DFT results

| Formula | Space group | Functional | Remark | Result |
|---|---|---|---|---|
| CaLaS2 | P4/mmm | LAK | - | cell volume (Z = 1) 100.7 Å³ |
| tetragonal sodium nickel aluminum selenide (NaNi2AlSe4) | I-42m, no. 121 | DFT-PBEsol | - | cell volume 328.0 Å³; number of formula units Z 2 |
| Ti2Nb3C | C2 | DFT-r2SCAN | - | cell volume (144 atoms) 2239 Å³ |
| cubic AuIn2 intermetallic | Fm-3m, no. 225 | DFT (LDA) | - | cell volume 269.4 Å³; number of atoms in the cell 12 |
| SnHf2SiO8 | Cmmm | DFT-r2SCAN | - | cell volume (24 atoms) 266.8 Å³ |
| monoclinic Ba2Mg2Au2Si3Ge | C2, no. 5 | PET-MAD-S 1.6 (machine-learned potential) | - | cell volume 445.3 Å³; number of formula units Z 2 |
| GaBAsSb | R3m | PET-OMat-S (machine-learned potential) | - | cell volume (hexagonal axes, 12 atoms) 252.5 Å³ |
| SnGeS2 | R-3m | DFT-PBE | - | cell volume (hexagonal axes) 269.8 Å³; number of formula units Z 3 |
| MgZnO2 | P4/mmm | SevenNet-l3i5+D3(BJ) (machine-learned potential) | - | cell volume 38.67 Å³; number of formula units Z 1 |
| tetragonal copper silver bromide (CuAgBr2) | P-4m2, no. 115 | PET-MAD-S 1.6 (machine-learned potential) | - | cell volume (4 atoms) 104.4 Å³; volume per atom 26.11 Å³ |
| tetragonal strontium scandium lead oxide (SrSc2PbO6) | P4/mmm, no. 123 | MACE-MPA-0 (machine-learned potential) | - | cell volume (10 atoms) 141.3 Å³; volume per atom 14.13 Å³ |
| orthorhombic tungsten carbide (W2C) | Pbcn, no. 60 | PET-MAD-S 1.6 (machine-learned potential) | - | cell volume (12 atoms) 149.5 Å³; volume per atom 12.46 Å³ |
| cubic Rh2CoAl intermetallic | Fm-3m, no. 225 | DFT-r2SCAN | - | cell volume 207.8 Å³; number of atoms in the cell 16 |
| BaCa3Zr4O12 | P-42m | SevenNet-l3i5+D3(BJ) (machine-learned potential) | - | cell volume (20 atoms) 276.0 Å³; volume per atom 13.80 Å³ |
| monoclinic silver nickel hafnium fluoride (AgNiHf2F11) | C2/m, no. 12 | PBE+U | - | cell volume 446.1 Å³; number of formula units Z 2 |
| cubic InN | - | GFN1-xTB (tight binding) | - | cell volume 139.3 Å³; number of atoms in the cell 8; volume per atom 17.41 Å³ |
| rhombohedral Ge | R-3m, no. 166 | MS0 | - | cell volume (hexagonal axes) 56.39 Å³; number of atoms in the cell 3 |
| hcp Hf | - | DFT-PBEsol | - | cell volume (2 atoms) 43.08 Å³; volume per atom 21.54 Å³ |
| FePt3B2 | Fmm2 | DFT-HSE06 | - | cell volume 283.9 Å³; number of formula units Z 4; volume per atom 11.83 Å³ |
| tetragonal Pd5GeP | P4/mmm, no. 123 | DFT-PBEsol | - | cell volume (Z = 1) 102.1 Å³; volume per atom 14.59 Å³ |
| Fe6O5F7 | P1 | r2SCAN+U | - | cell volume (Z = 1) 200.7 Å³ |
| tetragonal Nb4Fe4Ge3Si4 | I4/mmm, no. 139 | DFT-r2SCAN | - | cell volume (60 atoms) 828.0 Å³; volume per atom 13.80 Å³ |
| rhombohedral gallium aluminum phosphide (GaAlP2) | R3m, no. 160 | GFN1-xTB (tight binding) | - | cell volume (hexagonal axes) 262.9 Å³; number of formula units Z 3 |
| cubic titanium palladium platinum germanide (Ti4PdPt3Ge4) | P-43m, no. 215 | PET-OMat-S (machine-learned potential) | - | cell volume (12 atoms) 214.0 Å³ |
| monoclinic iron silicide (Fe5Si) | C2/m, no. 12 | DFT-HSE06 | doubtful | cell volume (12 atoms) 145.5 Å³ |
| In3Al3As4P2 | Cm | PET-OMAD-S (machine-learned potential) | - | cell volume (Z = 2) 587.8 Å³ |
| Rb2PdS2 | Immm | PET-MAD-S 1.6 (machine-learned potential) | - | cell volume 263.1 Å³; number of atoms in the cell 10; volume per atom 26.31 Å³ |
| trigonal rubidium cesium mercury arsenide (RbCsHg2As2) | P-3m1, no. 164 | PBE0 | - | cell volume 205.0 Å³; number of formula units Z 1; volume per atom 34.17 Å³ |
| rhombohedral AlCu intermetallic | R-3m, no. 166 | EAM (force field) | - | cell volume (hexagonal axes) 172.8 Å³; number of formula units Z 6; volume per atom 14.40 Å³ |
| tetragonal barium telluride (BaTe2) | I4/mcm, no. 140 | DFT-HSE06 | - | cell volume 469.0 Å³; number of atoms in the cell 12; volume per atom 39.08 Å³ |
| tetragonal titanium gallium germanide (Ti4GaGe7) | I-4m2, no. 119 | DFT-r2SCAN | - | cell volume 382.6 Å³; number of atoms in the cell 24 |
| TaNbAsN | Pc | PET-OMat-S (machine-learned potential) | - | cell volume 132.2 Å³; number of formula units Z 2; volume per atom 16.53 Å³ |